Ga1 Ge1 N1 Sr2 in P2₁/m, Cr atom occupying a Ga lattice site (Cr_Ga) | r²SCAN with HSE06 band edges | no. of unpaired electrons for defect charge 0 3